HSE06 predicts that RaPbSO6 [P312, #149] has a lowest ω_opt(Γ) (< 0 if imaginary) of 78.04 cm^-1.
PBEsol gives Sc3Pd2Ni [P4/mmm, #123] a lowest ω_opt(Γ) (< 0 if imaginary) of 78.60 cm^-1.
optB88-vdW gives SiO2 [P-3m1, #164] a lowest ω_opt(Γ) (< 0 if imaginary) of 526.6 cm^-1.
LDA predicts that TiSi2O6 [P-31m] has a lowest ω_opt(Γ) (< 0 if imaginary) of 302.7 cm^-1, an average electronic part of the relative permittivity of 5.321, an orientationally averaged refractive index in the long-wavelength limit of 2.307 and a refractive index difference ne − no of 0.209.
PBEsol gives KHg2AlS4 [I222, #23] (P = 1.5 GPa) a lowest ω_opt(Γ) (< 0 if imaginary) of 40.66 cm^-1, an average electronic part of the relative permittivity of 6.192 and an orientationally averaged refractive index in the long-wavelength limit of 2.488.
PET-OMat-S (machine-learned potential) predicts that PdRh2 [I4/mmm] has a lowest ω_opt(Γ) (< 0 if imaginary) of 129.0 cm^-1.
PBEsol predicts that MgTiCuZn [F-43m, #216] ((110) biaxial strain, ε = +3%) has a lowest ω_opt(Γ) (< 0 if imaginary) of 98.29 cm^-1.
r²SCAN gives K2AlH5 [P4/mmm, #123] a lowest ω_opt(Γ) (< 0 if imaginary) of 104.0 cm^-1, an average electronic part of the relative permittivity of 2.766, an orientationally averaged refractive index in the long-wavelength limit of 1.663 and a refractive index difference ne − no of 0.095.
r²SCAN predicts that rhombohedral BaBiO3 ((11-20) biaxial strain, ε = +0.75%) (remark: doubtful: the cells may differ in a second way, such as a distortion that only some of them made, so their differences needn't come from the stated change) has a lowest ω_opt(Γ) (< 0 if imaginary) of 54.11 cm^-1.
MACE-MPA-0 (machine-learned potential) predicts that TaO [R-3m] has a lowest ω_opt(Γ) (< 0 if imaginary) of 199.3 cm^-1.
PET-OMAD-S (machine-learned potential) predicts that MgLaAgIn [F-43m, #216] has a lowest ω_opt(Γ) (< 0 if imaginary) of 68.56 cm^-1.
r²SCAN predicts that Ti5Al2 [C2/m, #12] (P = 3 GPa) has a lowest ω_opt(Γ) (< 0 if imaginary) of 166.4 cm^-1.
rVV10 predicts that PdSiS3 [C2/m, #12] has a lowest ω_opt(Γ) (< 0 if imaginary) of 52.41 cm^-1.
PBEsol predicts that rock-salt HfC [Fm-3m] (+1.5% uniaxial strain along [110]) has a lowest ω_opt(Γ) (< 0 if imaginary) of 429.1 cm^-1, an electron-phonon coupling parameter of 0.189 and a conduction-electron mean free path at 300 K of 21.90 nm.
PBEsol gives BaScSiF [P4/nmm, #129] a lowest ω_opt(Γ) (< 0 if imaginary) of 64.63 cm^-1.
PET-MAD-S 1.6 (machine-learned potential) predicts that Ti3MoRu4 [Pmmm] has a lowest ω_opt(Γ) (< 0 if imaginary) of 80.22 cm^-1.